Calculated properties

Within GGA-PBEsol, Ru4SiGe (Pmc21) is found to have a ΔH$_f$ of -0.3 eV per atom.